r2SCAN+U+rVV10 run on CrTl3Na3Br8 (C2/m) finished: μ0M = 0.099 T
r2SCAN+rVV10 run on P-3m1 PtSe2(0001)/P63/mmc MnAs(10-11) stack finished: interfacial work of separation = 0.899 J m⁻², shortest interatomic distance across the interface = 2.49 Å, contact potential difference (CPD) = 1.40 eV